Computed values

Within r²SCAN, hexagonal H2LaNiP (P63/mmc) is found to have an energy above hull of 0.0 meV/atom, a cohesive energy of 4.21 eV/atom, a states at Fermi level of 0.16 per eV per atom, an unenhanced Sommerfeld coefficient of 1.90 mJ/(mol K²) and a density of 6.20 g/cm³.

Within r²SCAN, rhombohedral Co9Hf2Sc (R-3m) is found to have an energy above hull of 44 meV/atom, a cohesive energy of 5.13 eV/atom, a states at Fermi level of 0.98 per eV per atom, an unenhanced Sommerfeld coefficient of 27.7 mJ/(mol K²), a density of 9.79 g/cm³ and a formation energy with spin-orbit coupling of -0.194 eV/atom.

Within r²SCAN+U, Ba4PuNb3O12 (Im-3m) is found to have an energy above hull of 47 meV/atom, a states at Fermi level of 0.14 per eV per atom, an unenhanced Sommerfeld coefficient of 6.6 mJ/(mol K²), a density of 7.07 g/cm³ and a states at Fermi level with spin-orbit coupling of 0.14 per eV per atom.

Within r²SCAN, orthorhombic Ba3In5Pd6 (Immm) is found to have an energy above hull of 49 meV/atom, a cohesive energy of 3.70 eV/atom, a states at Fermi level of 0.48 per eV per atom, an unenhanced Sommerfeld coefficient of 15.8 mJ/(mol K²) and a density of 8.03 g/cm³.

tetragonal Au2InMgSr (I-4m2) was studied in r²SCAN, where its energy above hull equals 25 meV/atom, its cohesive energy equals 3.22 eV/atom, its states at Fermi level equals 0.52 per eV per atom, its unenhanced Sommerfeld coefficient equals 6.05 mJ/(mol K²), its density equals 8.54 g/cm³ and its formation energy with spin-orbit coupling equals -0.682 eV/atom.

Within r²SCAN, tetragonal InRu2Zr3 (P4/mmm) is found to have an energy above hull of 56 meV/atom, a cohesive energy of 5.91 eV/atom, a states at Fermi level of 0.42 per eV per atom, an unenhanced Sommerfeld coefficient of 5.94 mJ/(mol K²) and a density of 8.61 g/cm³.

tetragonal Rh2SrV (P4/mmm) was studied in r²SCAN, where its energy above hull equals 149 meV/atom, its cohesive energy equals 4.54 eV/atom, its states at Fermi level equals 0.51 per eV per atom, its unenhanced Sommerfeld coefficient equals 4.80 mJ/(mol K²) and its density equals 8.06 g/cm³.

Within r²SCAN, tetragonal La2O2Zn (I4/mmm) is found to have an energy above hull of 92 meV/atom, a cohesive energy of 5.49 eV/atom, a states at Fermi level of 0.50 per eV per atom, an unenhanced Sommerfeld coefficient of 5.90 mJ/(mol K²) and a density of 5.69 g/cm³.

Within r²SCAN, hexagonal GaN2SZr4 (P-6m2) is found to have an energy above hull of 82 meV/atom, a cohesive energy of 6.31 eV/atom, a states at Fermi level of 0.35 per eV per atom, an unenhanced Sommerfeld coefficient of 6.56 mJ/(mol K²) and a density of 6.61 g/cm³.

orthorhombic AgIn3Y2 (Fmmm) was studied in r²SCAN, where its energy above hull equals 32 meV/atom, its cohesive energy equals 3.59 eV/atom, its states at Fermi level equals 0.52 per eV per atom, its unenhanced Sommerfeld coefficient equals 7.32 mJ/(mol K²) and its density equals 7.14 g/cm³.

monoclinic CuFe2O12P3 (C2/c) was studied in r²SCAN+U, where its energy above hull equals 82 meV/atom, its states at Fermi level equals 0.26 per eV per atom, its unenhanced Sommerfeld coefficient equals 10.8 mJ/(mol K²) and its density equals 3.54 g/cm³.

orthorhombic GaGe3V12 (Pmmm) was studied in r²SCAN, where its energy above hull equals 14 meV/atom, its cohesive energy equals 4.75 eV/atom, its states at Fermi level equals 1.20 per eV per atom, its unenhanced Sommerfeld coefficient equals 45.1 mJ/(mol K²) and its density equals 7.00 g/cm³.

CaGe2 (P-3m1) was studied in r²SCAN, where its energy above hull equals 0.0 meV/atom, its cohesive energy equals 3.84 eV/atom, its states at Fermi level equals 0.13 per eV per atom, its unenhanced Sommerfeld coefficient equals 0.90 mJ/(mol K²) and its density equals 4.34 g/cm³.

Within r²SCAN, orthorhombic Ag2BaCa2 (Cmc21) is found to have an energy above hull of 56 meV/atom, a cohesive energy of 2.59 eV/atom, a states at Fermi level of 0.75 per eV per atom, an unenhanced Sommerfeld coefficient of 8.80 mJ/(mol K²) and a density of 4.26 g/cm³.

orthorhombic GeIrTb (Pnma) was studied in r²SCAN (remark: 4f levels left out), where its energy above hull equals 0.0 meV/atom, its states at Fermi level equals 0.34 per eV per atom, its unenhanced Sommerfeld coefficient equals 2.37 mJ/(mol K²), its density equals 12.52 g/cm³ and its formation energy with spin-orbit coupling equals -1.022 eV/atom.

Within r²SCAN, orthorhombic AlPt3Ti2 (Cmmm) is found to have an energy above hull of 41 meV/atom, a cohesive energy of 6.00 eV/atom, a states at Fermi level of 0.68 per eV per atom, an unenhanced Sommerfeld coefficient of 9.60 mJ/(mol K²), a density of 12.97 g/cm³ and a cohesive energy with spin-orbit coupling of 5.72 eV/atom.

Within r²SCAN, cubic AgAlScZn (F-43m) is found to have an energy above hull of 31 meV/atom, a cohesive energy of 3.33 eV/atom, a states at Fermi level of 0.29 per eV per atom, an unenhanced Sommerfeld coefficient of 2.72 mJ/(mol K²) and a density of 6.02 g/cm³.

rhombohedral Ir7Y2 (R-3m) was studied in r²SCAN, where its energy above hull equals 36 meV/atom, its cohesive energy equals 7.00 eV/atom, its states at Fermi level equals 0.80 per eV per atom, its unenhanced Sommerfeld coefficient equals 16.92 mJ/(mol K²), its density equals 16.14 g/cm³ and its formation energy with spin-orbit coupling equals -0.557 eV/atom.

Within r²SCAN, Sc5Co4Ga (P4/mmm) is found to have an energy above hull of 5 meV/atom, a cohesive energy of 4.58 eV/atom, a states at Fermi level of 0.37 per eV per atom, an unenhanced Sommerfeld coefficient of 8.6 mJ/(mol K²) and a density of 5.43 g/cm³.

Within r²SCAN, monoclinic Nb6O13 (C2/m) is found to have an energy above hull of 32 meV/atom, a cohesive energy of 6.77 eV/atom, a states at Fermi level of 0.35 per eV per atom, an unenhanced Sommerfeld coefficient of 15.8 mJ/(mol K²) and a density of 4.90 g/cm³.

Within r²SCAN, monoclinic Ge4Nb3Y2 (P21/c) is found to have an energy above hull of 10 meV/atom, a cohesive energy of 5.59 eV/atom, a states at Fermi level of 0.47 per eV per atom, an unenhanced Sommerfeld coefficient of 9.99 mJ/(mol K²) and a density of 7.31 g/cm³.

orthorhombic Ga4MgPt2Sc (Amm2) was studied in r²SCAN, where its energy above hull equals 12 meV/atom, its cohesive energy equals 4.34 eV/atom, its states at Fermi level equals 0.34 per eV per atom, its unenhanced Sommerfeld coefficient equals 6.40 mJ/(mol K²), its density equals 9.05 g/cm³ and its formation energy with spin-orbit coupling equals -0.776 eV/atom.

Within r²SCAN+rVV10, TaV2S6 (P-1) is found to have an energy above hull of 13 meV/atom, a cohesive energy of 5.19 eV/atom, a states at Fermi level of 0.14 per eV per atom, an unenhanced Sommerfeld coefficient of 2.97 mJ/(mol K²), a density of 4.53 g/cm³ and a formation energy with spin-orbit coupling of -1.116 eV/atom.

Within r²SCAN, trigonal F9Li2Rb3Y (P-3m1) is found to have an energy above hull of 63 meV/atom, a cohesive energy of 4.35 eV/atom, a states at Fermi level of 0.25 per eV per atom, an unenhanced Sommerfeld coefficient of 8.8 mJ/(mol K²) and a density of 3.90 g/cm³.

BaIr2Ge2 (I4/mmm) was studied in r²SCAN, where its energy above hull equals 0.0 meV/atom, its cohesive energy equals 5.50 eV/atom, its states at Fermi level equals 0.20 per eV per atom, its unenhanced Sommerfeld coefficient equals 2.40 mJ/(mol K²), its density equals 10.38 g/cm³ and its formation energy with spin-orbit coupling equals -0.673 eV/atom.

tetragonal AgFePd6 (P4/mmm) was studied in r²SCAN, where its energy above hull equals 21 meV/atom, its cohesive energy equals 4.12 eV/atom, its states at Fermi level equals 0.80 per eV per atom, its unenhanced Sommerfeld coefficient equals 15.04 mJ/(mol K²) and its density equals 11.16 g/cm³.

orthorhombic GeLi4PbSr2 (Pmm2) was studied in r²SCAN, where its energy above hull equals 7 meV/atom, its cohesive energy equals 2.57 eV/atom, its states at Fermi level equals 0.11 per eV per atom, its unenhanced Sommerfeld coefficient equals 2.00 mJ/(mol K²), its density equals 4.01 g/cm³ and its formation energy with spin-orbit coupling equals -0.505 eV/atom.

orthorhombic CrFe4Ga (Imma) was studied in r²SCAN, where its energy above hull equals 131 meV/atom, its cohesive energy equals 4.12 eV/atom, its states at Fermi level equals 0.61 per eV per atom, its unenhanced Sommerfeld coefficient equals 8.64 mJ/(mol K²) and its density equals 7.76 g/cm³.

Within r²SCAN, orthorhombic Er5Pt4 (Pnma) (remark: 4f levels left out) is found to have an energy above hull of 3 meV/atom, a states at Fermi level of 0.62 per eV per atom, an unenhanced Sommerfeld coefficient of 13.23 mJ/(mol K²), a density of 13.5 g/cm³ and a formation energy with spin-orbit coupling of -1.303 eV/atom.

Mn2Co2Ni2InGa (P-4m2) was studied in r²SCAN, where its energy above hull equals 41 meV/atom, its cohesive energy equals 4.06 eV/atom, its states at Fermi level equals 0.29 per eV per atom, its unenhanced Sommerfeld coefficient equals 5.44 mJ/(mol K²) and its density equals 8.66 g/cm³.

cubic AlFe2Mn (F-43m) was studied in r²SCAN, where its energy above hull equals 14 meV/atom, its cohesive energy equals 4.21 eV/atom, its states at Fermi level equals 0.32 per eV per atom, its unenhanced Sommerfeld coefficient equals 3.04 mJ/(mol K²) and its density equals 6.39 g/cm³.

tetragonal LaMg4Pt2 (P42/mnm) was studied in r²SCAN, where its energy above hull equals 11 meV/atom, its cohesive energy equals 3.92 eV/atom, its states at Fermi level equals 0.49 per eV per atom, its unenhanced Sommerfeld coefficient equals 8.05 mJ/(mol K²), its density equals 7.11 g/cm³ and its formation energy with spin-orbit coupling equals -0.736 eV/atom.